Calculated properties

1. Rb3La2Ta3O12 [R-3m, #166]: r2SCAN net magnetic moment 0.00 μB per formula unit
2. RbGdIn2I6 [R3]: r2SCAN (remark: another spin order may be lower) total spin moment per formula unit 7.0 μB